With PBEsol+DMFT, we obtain for orthorhombic Ir$_{4}$Fe$_{2}$Cr$_{3}$ in Immm (remark: not the ground state) an electronic heat capacity coefficient γ of 98.28 mJ/(mol K²).
With PBEsol+DMFT, we obtain for a slab model of the (001) surface of Ni$_{2}$Co (about 12 Å thick ({111} on the underlying cubic axes), with Pt for the outermost Ni) an electronic heat capacity coefficient γ of 61.14 mJ/(mol K²).
With PBEsol+DMFT, we obtain for rhombohedral Ni$_{2}$PdCo$_{2}$ in R$\bar{3}$m an electronic heat capacity coefficient γ of 88.55 mJ/(mol K²).
With PBEsol+DMFT, we obtain for hexagonal SnRh$_{3}$ in P6$_{3}$/mmc an electronic heat capacity coefficient γ of 10.108 mJ/(mol K²).
With PBEsol+DMFT, we obtain for tetragonal PtCo$_{2}$Ti in P4/mmm (-2.25% biaxial strain in the (001) plane, other dimensions held) an electronic heat capacity coefficient γ of 13.992 mJ/(mol K²).
Calculations on the (11-20) surface of Co3Pt3Ni in R3m (4.0 Å film) with PBEsol+DMFT yield an electronic heat capacity coefficient γ of 225.05 mJ/(mol K²).
Calculations on orthorhombic AlCo$_{3}$Ti$_{2}$ in Cmmm with PBEsol+DMFT yield an electronic heat capacity coefficient γ of 28.320 mJ/(mol K²).
With PBEsol+DMFT, we obtain for TiTaNiGa5 in P4/mmm an electronic heat capacity coefficient γ of 24.816 mJ/(mol K²).
With PBEsol+DMFT, we obtain for rhombohedral Co$_{8}$TiY$_{3}$ in R3m (at 5 GPa) an electronic heat capacity coefficient γ of 47.38 mJ/(mol K²).
Calculations on rhombohedral NiB$_{4}$ in R$\bar{3}$m with PBEsol+DMFT yield an electronic heat capacity coefficient γ of 1.955 mJ/(mol K²).
Calculations on the (10-10) surface of ScPdGa in P-62m (6.3 Å film) with PBEsol+DMFT yield an electronic heat capacity coefficient γ of 5.379 mJ/(mol K²).
Calculations on trigonal AlRu$_{2}$Si$_{2}$ in P$\bar{3}$m1 with PBEsol+DMFT yield an electronic heat capacity coefficient γ of 7.710 mJ/(mol K²).
Calculations on tetragonal InRu$_{2}$W in P4/mmm with PBEsol+DMFT yield an electronic heat capacity coefficient γ of 9.580 mJ/(mol K²).
Calculations on orthorhombic Co$_{2}$IrCr in Cmcm with PBEsol+DMFT yield an electronic heat capacity coefficient γ of 17.504 mJ/(mol K²).
With PBEsol+DMFT, we obtain for orthorhombic Al$_{2}$Co in Fddd an electronic heat capacity coefficient γ of 5.109 mJ/(mol K²).
Calculations on trigonal V$_{4}$CN in P$\bar{3}$m1 with PBEsol+DMFT yield an electronic heat capacity coefficient γ of 10.728 mJ/(mol K²).